{"compound": "La3Ir2Cu4", "space_group": "C2/m, monoclinic", "method": "r²SCAN", "real part of the dielectric constant at a wavelength of 633 nm": 3.6, "dielectric loss factor ε″ at 633 nm wavelength": 25}
{"compound": "Sr2Ag4Sn3Ge", "space_group": "P-4m2, tetragonal", "method": "r²SCAN", "ratio of absorption cross-section to particle volume for a small sphere suspended in water at wavelengths of 400 to 700 nm [μm²/μm³]": 28, "ratio of absorption cross-section to particle volume for a small sphere suspended in water at wavelengths of 700 to 1350 nm [μm²/μm³]": 5.0}
{"compound": "Ta3FeB7", "space_group": "Cmcm, orthorhombic", "method": "r²SCAN", "atomic volume [Å³ per atom]": 8.9}
{"compound": "CsAs3O8", "space_group": "C2/c, monoclinic", "method": "r²SCAN+rVV10", "E_f [eV/atom]": -1.51}
{"compound": "MgB9N", "space_group": "R-3m, rhombohedral", "method": "r²SCAN with spin–orbit coupling", "conductivity-to-relaxation-time ratio (undoped, a direction, 900 K) [×10¹⁸ per Ω m s]": 9e-05, "undoped electrical conductivity over relaxation time along the c axis at 900 K [×10¹⁸ per Ω m s]": 0.00012}
{"compound": "Sr3Pd3Zn2", "space_group": "Cmcm, orthorhombic", "method": "r²SCAN", "ratio of absorption cross-section to particle volume for a small sphere suspended in water at wavelengths of 400 to 700 nm [μm²/μm³]": 27, "ratio of absorption cross-section to particle volume for a small sphere suspended in water at wavelengths of 700 to 1350 nm [μm²/μm³]": 6.7}
{"compound": "Rb2UBr5F", "space_group": "Cm, monoclinic", "method": "r²SCAN+U", "U atomic magnetic moment μ(U) [μB]": 1.61}
{"compound": "LaAgAl5", "space_group": "P4/mmm, tetragonal", "method": "r²SCAN", "La-5d N(EF) per eV per La atom": 0.40, "La-4f N(EF) per eV per La atom": 0.14, "Ag-4d N(EF) per eV per Ag atom": 0.081, "Al-3p N(EF) per eV per Al atom": 0.25}
{"compound": "LaScCu2O2Te2", "space_group": "P4mm, tetragonal", "method": "r²SCAN", "remark": "doubtful: the cell is unstable against strain in DFT", "elastic constant C11 [GPa]": 155.2, "elastic constant C12 [GPa]": 43.28, "elastic constant C13 [GPa]": 52.23, "elastic constant C33 [GPa]": 104.8, "elastic constant C44 [GPa]": -33.09}
{"compound": "Ca3AlN3", "space_group": "P21/c, monoclinic", "method": "r²SCAN", "effective mass of electrons [m₀]": 0.45}
{"compound": "Y5Al2Bi2", "space_group": "Cmce, orthorhombic", "method": "r²SCAN+rVV10", "DOS at EF [per eV per atom]": 0.33}
{"compound": "Ti12Sn3O28(CO4)", "space_group": "C2, monoclinic", "method": "r²SCANh", "magnetic moment [μB per atom]": 0.00}
{"compound": "φ-Mn3Al10", "system": "iron dissolved at low concentration", "method": "r²SCAN", "remark": "it replaces Mn; with a chemical potential of -0.93 eV for the replaced atom", "dissolution energy from the elemental solute [eV]": -0.91}
{"compound": "Ga2VMoO6", "space_group": "C2/c", "method": "r²SCAN+U", "C46 [GPa]": -13.3}
{"compound": "Rb2HgSe2", "space_group": "I4/mmm", "method": "PET-OMat-S (machine-learned potential)", "remark": "without LO-TO splitting", "top zone-centre optical mode [1/cm]": 248}
{"compound": "Mg2Sc2Ta", "space_group": "I4/mmm, tetragonal", "method": "r²SCAN", "E_f [eV/atom]": 0.02}
{"compound": "ScMgRh2", "space_group": "Fm-3m, cubic", "method": "r²SCAN", "remark": "metallic, and in good metals electrons carry most of the heat", "Pugh's ductility index (B/G)": 2.15, "vl [km/s]": 5.58, "transverse speed of sound [km/s]": 2.99, "average acoustic velocity [km/s]": 3.34, "Debye temp. [K]": 398, "minimum lattice thermal conductivity [W/(m K)]": 1.0}
{"compound": "WMoNiP3", "space_group": "C2/m, monoclinic", "method": "r²SCAN", "Drude plasma frequency [eV]": 2.60, "RMS Fermi velocity [×10⁵ m/s]": 2.97, "interconnect figure of merit ρλ [×10⁻¹⁶ Ω m²]": 23.3, "min. plasma freq. [eV]": 2.22, "highest plasma frequency ωp in any direction [eV]": 3.02, "ρλ product along the best axis [×10⁻¹⁶ Ω m²]": 18.1}
{"compound": "Fe5Ga", "space_group": "C2/m, monoclinic", "method": "GGA-PBEsol", "minimum optical phonon frequency ω_min at the Γ point (imaginary modes negative) [1/cm]": 135.8}
{"compound": "Ta6Co16Ge7", "space_group": "Fm-3m", "method": "r²SCAN", "E_f [eV/atom]": -0.21}
{"compound": "melilite-type Sr2CdGe2OS6", "method": "HSE06+D3", "atomic volume [Å³ per atom]": 23.2}
{"compound": "Zr3Ti3Te4", "space_group": "Amm2, orthorhombic", "system": "under uniaxial strain of -1% in the [100] direction", "method": "r²SCAN+D3(BJ)", "remark": "doubtful", "electronic DOS in a window of about ±0.2 eV centered on the Fermi energy [states/eV per atom]": 0.464}
{"compound": "FeP3N6", "space_group": "P1, triclinic", "method": "r²SCAN+rVV10", "theoretical VBM–CBM gap [eV]": 1.09}
{"compound": "Mg2P2Se6", "space_group": "R-3, rhombohedral", "system": "positive charge carriers (holes)", "method": "r²SCAN with spin–orbit coupling", "maximum PF/τ at 300 K [×10¹⁰ W/(m K² s)]": 15, "maximum PF/τ at 600 K [×10¹⁰ W/(m K² s)]": 24, "maximum PF/τ at 900 K [×10¹⁰ W/(m K² s)]": 28}